{"compound": "rhodium beryllium hydride (Rh2BeH2)", "space_group": "P4/mmm, No. 123", "method": "r²SCAN", "total magnetization per formula unit [μ_B]": 0.00}
{"compound": "CaPdAg intermetallic", "space_group": "Pnma, No. 62", "method": "r²SCAN", "total magnetization per formula unit [μ_B]": 0.00}
{"compound": "Sn2SiS6", "space_group": "Ibam, No. 72", "method": "r²SCAN+rVV10", "total magnetization per formula unit [μ_B]": 0.00}
{"compound": "Cd4OS3", "space_group": "P-43m, No. 215", "method": "r²SCAN", "total magnetization per formula unit [μ_B]": 0.00}
{"compound": "niobium chromium carbide (NbCr3C4)", "space_group": "Pm-3m, No. 221", "method": "HSE", "remark": "another spin order may be lower", "total magnetization per formula unit [μ_B]": 6.90}
{"compound": "Cu2Sb-type manganese aluminum germanide", "method": "rVV10", "total magnetization per formula unit [μ_B]": 1.72}
{"compound": "manganese nickel zinc germanide (Mn2Ni4ZnGe)", "space_group": "C2/m, No. 12", "method": "GGA-PBEsol", "remark": "another spin order may be lower", "total magnetization per formula unit [μ_B]": 8.00}
{"compound": "BaCaS2", "space_group": "R-3m", "method": "r²SCAN", "total magnetization per formula unit [μ_B]": 0.00}
{"compound": "indium tin telluride (InSn3Te4)", "space_group": "P4/mmm, No. 123", "method": "r²SCAN+rVV10", "total magnetization per formula unit [μ_B]": 0.00}
{"compound": "beryllium tin telluride (BeSnTe2)", "space_group": "I-42d, No. 122", "method": "HSE06+D3", "total magnetization per formula unit [μ_B]": 0.00}
{"compound": "V2RbTeO8", "space_group": "P-3, No. 147", "method": "r²SCAN", "total magnetization per formula unit [μ_B]": 0.00}
{"compound": "MgCo4Zn3", "space_group": "P4/mmm", "method": "GGA-PBEsol", "remark": "another spin order may be lower", "total magnetization per formula unit [μ_B]": 4.58}
{"compound": "RuFe2 intermetallic", "space_group": "Fmmm, No. 69", "method": "GGA-PBE", "remark": "another spin order may be lower", "total magnetization per formula unit [μ_B]": 5.65}
{"compound": "CrIrPd6 intermetallic", "space_group": "P4/mmm, No. 123", "method": "r²SCAN", "remark": "doubtful; another spin order may be lower", "total magnetization per formula unit [μ_B]": 1.32}
{"compound": "VSiO3", "space_group": "C2/c, No. 15", "method": "r²SCAN+D3(BJ)-ATM", "remark": "not the ground state", "total magnetization per formula unit [μ_B]": 3.0}
{"compound": "FePt2Sn4", "space_group": "R-3m", "method": "r²SCAN", "total magnetization per formula unit [μ_B]": 0.00}
{"compound": "La2MgGeO6", "space_group": "R-3", "method": "HSE", "total magnetization per formula unit [μ_B]": 0.00}
{"compound": "CdI2-type iron(II) chloride", "method": "rev-vdW-DF2", "remark": "other calculations of this phase find no net moment", "total magnetization per formula unit [μ_B]": 4.00}
{"compound": "CdI2-type nickel ditelluride", "method": "rev-vdW-DF2", "total magnetization per formula unit [μ_B]": 0.00}
{"compound": "diboron trisulfide", "space_group": "P21/c, No. 14", "method": "r²SCAN+rVV10", "total magnetization per formula unit [μ_B]": 0.00}
{"compound": "Pt2GeS6", "space_group": "P-31m, No. 162", "method": "HSE06+D3", "total magnetization per formula unit [μ_B]": 0.00}
{"compound": "VSeBr", "space_group": "P21/m, No. 11", "method": "r²SCAN+D3(BJ)+SOC", "remark": "another spin order may be lower", "total magnetization per formula unit [μ_B]": 2.00}
{"compound": "francium chromium bromide (Fr2CrBr4)", "space_group": "I4/mmm, No. 139", "method": "r²SCAN+U+rVV10", "total magnetization per formula unit [μ_B]": 4.00}
{"compound": "Fe6Co intermetallic", "space_group": "R-3, No. 148", "method": "GGA-PBEsol", "total magnetization per formula unit [μ_B]": 15.40}
{"compound": "LiLu2O3(OH)", "space_group": "Pm", "method": "PBE0", "total magnetization per formula unit [μ_B]": 0.00}
{"compound": "Mn14FeSn intermetallic", "space_group": "Amm2, No. 38", "method": "GGA-PBEsol", "remark": "doubtful; another spin order may be lower", "total magnetization per formula unit [μ_B]": 1.74}
{"compound": "CeOBiS2", "space_group": "P4/nmm, No. 129", "method": "rev-vdW-DF2+SOC", "total magnetization per formula unit [μ_B]": 0.55}
{"compound": "copper gallium tin selenide (CuGaSnSe4)", "space_group": "I-4, No. 82", "method": "r²SCAN", "total magnetization per formula unit [μ_B]": 0.00}
{"compound": "palladium cobalt silicide (PdCoSi)", "space_group": "Amm2, No. 38", "method": "GGA-PBE", "remark": "another spin order may be lower", "total magnetization per formula unit [μ_B]": 0.58}
{"compound": "FeRhAl2 intermetallic", "space_group": "P4/mmm, No. 123", "method": "PBEsol+SOC", "total magnetization per formula unit [μ_B]": 0.41}
{"compound": "Ta2MoBe2 intermetallic", "space_group": "P4/mbm, No. 127", "method": "r²SCAN", "total magnetization per formula unit [μ_B]": 0.00}
{"compound": "Hf3Ti2SnB8", "space_group": "P-6m2", "method": "r²SCAN", "total magnetization per formula unit [μ_B]": 0.00}